Computed values

When free holes in SrGa2Se2S2 (Cccm) is calculated with r²SCAN + spin-orbit coupling, the Seebeck coefficient at 600 K and a carrier concentration of 1e+18 cm⁻³ is 650 uV/K, the Seebeck coefficient at 600 K and a carrier concentration of 1e+19 cm⁻³ is 452 uV/K, the Seebeck coefficient at 600 K and a carrier concentration of 1e+20 cm⁻³ is 257 uV/K and the Seebeck coefficient at 600 K and a carrier concentration of 1e+21 cm⁻³ is 94 uV/K.
We ran HSE06 + spin-orbit coupling on free holes in Rb3ZnH5 (I4/mcm) and found that its Seebeck coefficient at 600 K and a carrier concentration of 1e+18 cm⁻³ is 600 uV/K, its Seebeck coefficient at 600 K and a carrier concentration of 1e+19 cm⁻³ is 402 uV/K, its Seebeck coefficient at 600 K and a carrier concentration of 1e+20 cm⁻³ is 213 uV/K and its Seebeck coefficient at 600 K and a carrier concentration of 1e+21 cm⁻³ is 71 uV/K.
When free holes in AgSn2As3 (Cc) is calculated with HSE06 + spin-orbit coupling, the Seebeck coefficient at 600 K and a carrier concentration of 1e+18 cm⁻³ is -18 uV/K, the Seebeck coefficient at 600 K and a carrier concentration of 1e+19 cm⁻³ is 97 uV/K, the Seebeck coefficient at 600 K and a carrier concentration of 1e+20 cm⁻³ is 123 uV/K and the Seebeck coefficient at 600 K and a carrier concentration of 1e+21 cm⁻³ is 48 uV/K.
We ran r²SCAN + spin-orbit coupling on electrons in Ba3Ti3O6(BO3)2 (P-62m) and found that its Seebeck coefficient at 600 K and a carrier concentration of 1e+18 cm⁻³ is -644 uV/K, its Seebeck coefficient at 600 K and a carrier concentration of 1e+19 cm⁻³ is -446 uV/K, its Seebeck coefficient at 600 K and a carrier concentration of 1e+20 cm⁻³ is -253 uV/K and its Seebeck coefficient at 600 K and a carrier concentration of 1e+21 cm⁻³ is -74 uV/K.
When electrons as charge carriers in In2GeS (I-42d) is calculated with r²SCAN + spin-orbit coupling (remark: The undoped crystal's own electrons and holes change the coefficient by 10 μV/K or more up to 10¹⁸ per cm³ at 600 K and up to 10¹⁸ at 900 K, and the second set's often at heavier doping and lower temperature too. Those values hang on the gap, and on giving electrons and holes the same relaxation time. r2SCAN usually makes a gap too narrow. HSE06 gives these bands a gap of 0.70 eV), the Seebeck coefficient at 600 K and a carrier concentration of 1e+18 cm⁻³ is -197 uV/K and the Seebeck coefficient at 600 K and a carrier concentration of 1e+19 cm⁻³ is -81 uV/K.
We ran HSE06 + spin-orbit coupling on electrons as charge carriers in langasite-type La3Ga5ZrO14 and found that its Seebeck coefficient at 600 K and a carrier concentration of 1e+18 cm⁻³ is -478 uV/K, its Seebeck coefficient at 600 K and a carrier concentration of 1e+19 cm⁻³ is -283 uV/K and its Seebeck coefficient at 600 K and a carrier concentration of 1e+20 cm⁻³ is -115 uV/K.
When electrons as charge carriers in MgHfO3 (R-3) is calculated with HSE06 + spin-orbit coupling, the Seebeck coefficient at 600 K and a carrier concentration of 1e+18 cm⁻³ is -820 uV/K, the Seebeck coefficient at 600 K and a carrier concentration of 1e+19 cm⁻³ is -622 uV/K, the Seebeck coefficient at 600 K and a carrier concentration of 1e+20 cm⁻³ is -423 uV/K and the Seebeck coefficient at 600 K and a carrier concentration of 1e+21 cm⁻³ is -223 uV/K.
We ran HSE06 + spin-orbit coupling on free holes in In6Se7 (P21/m) and found that its Seebeck coefficient at 600 K and a carrier concentration of 1e+18 cm⁻³ is 144 uV/K, its Seebeck coefficient at 600 K and a carrier concentration of 1e+19 cm⁻³ is 265 uV/K, its Seebeck coefficient at 600 K and a carrier concentration of 1e+20 cm⁻³ is 114 uV/K and its Seebeck coefficient at 600 K and a carrier concentration of 1e+21 cm⁻³ is 38 uV/K.
We ran r²SCAN + spin-orbit coupling on free holes in TiCoBi (F-43m) (remark: The undoped crystal's own electrons and holes change the coefficient by 10 μV/K or more up to 10¹⁹ per cm³ at 900 K, and the second set's often at heavier doping and lower temperature too. Those values hang on the gap, and on giving electrons and holes the same relaxation time. HSE06 gives these bands a gap of 1.10 eV) and found that its Seebeck coefficient at 600 K and a carrier concentration of 1e+18 cm⁻³ is 764 uV/K, its Seebeck coefficient at 600 K and a carrier concentration of 1e+19 cm⁻³ is 569 uV/K, its Seebeck coefficient at 600 K and a carrier concentration of 1e+20 cm⁻³ is 375 uV/K and its Seebeck coefficient at 600 K and a carrier concentration of 1e+21 cm⁻³ is 206 uV/K.
We ran r²SCAN + spin-orbit coupling on free holes in GeSi2As3 (C2/m) (remark: The undoped crystal's own electrons and holes change the coefficient by 10 μV/K or more up to 10¹⁸ per cm³ at 900 K, and the second set's often at heavier doping and lower temperature too. Those values hang on the gap, and on giving electrons and holes the same relaxation time. r2SCAN usually makes a gap too narrow. HSE06 gives these bands a gap of 1.24 eV) and found that its Seebeck coefficient at 600 K and a carrier concentration of 1e+18 cm⁻³ is 590 uV/K, its Seebeck coefficient at 600 K and a carrier concentration of 1e+19 cm⁻³ is 392 uV/K, its Seebeck coefficient at 600 K and a carrier concentration of 1e+20 cm⁻³ is 195 uV/K and its Seebeck coefficient at 600 K and a carrier concentration of 1e+21 cm⁻³ is 37 uV/K.
When electrons as charge carriers in BaZn(BO3)F (P-6) is calculated with r²SCAN + spin-orbit coupling, the Seebeck coefficient at 600 K and a carrier concentration of 1e+18 cm⁻³ is -495 uV/K, the Seebeck coefficient at 600 K and a carrier concentration of 1e+19 cm⁻³ is -300 uV/K and the Seebeck coefficient at 600 K and a carrier concentration of 1e+20 cm⁻³ is -125 uV/K.
We ran r²SCAN + spin-orbit coupling on free holes in NaSn(C2O4)F·H2O (P-1) and found that its Seebeck coefficient at 600 K and a carrier concentration of 1e+18 cm⁻³ is 696 uV/K, its Seebeck coefficient at 600 K and a carrier concentration of 1e+19 cm⁻³ is 498 uV/K, its Seebeck coefficient at 600 K and a carrier concentration of 1e+20 cm⁻³ is 301 uV/K and its Seebeck coefficient at 600 K and a carrier concentration of 1e+21 cm⁻³ is 110 uV/K.